tetragonal Mn₂AgZn (space group P4/mmm, tetragonal) | PET-OMat-S (machine-learned potential) (remark: not the ground state) | cell volume V 60.47 Å³ | number of formula units Z 1